Q: What does r²SCAN, harmonic, at constant volume give for As6PdRu [#201]?
A: The harmonic heat capacity at 298 K by r2SCAN is 184.8 J/(mol K).

Task: estimate the r²SCAN, harmonic, at constant volume result for RhPtBe4 [F222].
Answer: harmonic heat capacity at 298 K by r2SCAN 117.6 J/(mol K)

Task: estimate the r²SCAN, harmonic, at constant volume result for HfLi2MgO4 [#115].
Answer: harmonic heat capacity at 298 K by r2SCAN 152.0 J/(mol K)

Task: estimate the r²SCAN, harmonic, at constant volume result for Al12La5 [#119].
Answer: harmonic heat capacity at 298 K by r2SCAN 389 J/(mol K)

Task: estimate the r²SCAN, harmonic, at constant volume result for LuP2Ta [#194].
Answer: harmonic heat capacity at 298 K by r2SCAN 88.4 J/(mol K)

Task: estimate the r²SCAN, harmonic, at constant volume result for ScGaN2 [Pna21].
Answer: harmonic heat capacity at 298 K by r2SCAN 72.8 J/(mol K)

Task: estimate the r²SCAN, harmonic, at constant volume result for Sc3HfIr4 [P4/mmm].
Answer: harmonic heat capacity at 298 K by r2SCAN 188.0 J/(mol K)

Task: estimate the r²SCAN, harmonic, at constant volume result for Pd4Ti3 [#139].
Answer: harmonic heat capacity at 298 K by r2SCAN 165.2 J/(mol K)